intermetallic Nb₆PdGa (space group Pm3̄), neutral C in an interstitial position, simulation box of 32 atoms by r2SCAN -> density of states within about 0.4 eV of the Fermi level 0.999 states/eV per atom
tetragonal dimolybdenum boride by WC -> density of states within about 0.4 eV of the Fermi level 0.661 states/eV per atom
intermetallic La₄MgAgPb₂ (space group P4/mmm), SL with (m, n) = (1, 1) by AM05 -> density of states within about 0.4 eV of the Fermi level 0.862 states/eV per atom
intermetallic BaSr₃Zn₂ (space group P4mm) by r2SCAN -> density of states within about 0.4 eV of the Fermi level 0.871 states/eV per atom
CoAuCu4Sn6 (space group P-3m1), at 10 GPa by HSE06 -> density of states within about 0.4 eV of the Fermi level 0.274 states/eV per atom
tantalum ruthenium cobalt silicide Ta₂RuCoSi₂ (space group R3̄m), neutral Ru self-interstitial, simulation box of 24 atoms by HISS -> density of states within about 0.4 eV of the Fermi level 0.227 states/eV per atom
niobium tungsten chromium nitride NbW₄CrN₆ (space group P6̄m2), (101̄0)-layered antiferromagnetic order by PBEsol -> density of states within about 0.4 eV of the Fermi level 0.426 states/eV per atom, largest spin moment on one atom 2.460 μB
manganese iron germanide MnFe₆Ge₆ (space group P6/mmm) by PBEsol -> density of states within about 0.4 eV of the Fermi level 0.872 states/eV per atom, spin polarisation near the Fermi level -49.11 %, largest spin moment on one atom 3.490 μB
intermetallic Ni₁₂AlBi₃ (space group P4/mmm) by LDA -> density of states within about 0.4 eV of the Fermi level 0.749 states/eV per atom
Mg4RhNi2Ag (space group R-3m) by v2-sregTM -> density of states within about 0.4 eV of the Fermi level 0.451 states/eV per atom
cobalt metagermanate (space group R32), nonmagnetic calculation by LDA+U -> density of states within about 0.4 eV of the Fermi level 0.725 states/eV per atom
barium palladium rhodium germanide BaPdRhGe₂ (space group I4̄m2), Au on the Pd site, 1 in every 5 substituted by WC -> density of states within about 0.4 eV of the Fermi level 0.654 states/eV per atom
intermetallic ScTaTiFe₃ (space group I4/mmm) by PBEsol -> density of states within about 0.4 eV of the Fermi level 0.595 states/eV per atom, shear modulus (Hill average) 92.32 GPa, Young's modulus (Hill average) 238.5 GPa, highest zone-centre vibration of the computed cell 326.8 cm⁻¹, energy of mixing from ScTi2Fe3 and ScTa2Fe3 in the P4/mmm structure -31.29 meV/atom, Poisson's ratio (Hill average) 0.292
cobalt platinum gallium germanide Co₂PtGaGe (space group Amm2), at p = 6 GPa by r2SCAN -> density of states within about 0.4 eV of the Fermi level 0.616 states/eV per atom, largest spin moment on one atom 1.777 μB
Mg2Sc2Ag3 (space group R-3m), W substituting for Sc, 1 in 8 by r2SCAN -> density of states within about 0.4 eV of the Fermi level 0.604 states/eV per atom
Zn3AlGa4 (space group R-3m) by PBEsol -> density of states within about 0.4 eV of the Fermi level 0.350 states/eV per atom, highest zone-centre vibration of the computed cell 273.2 cm⁻¹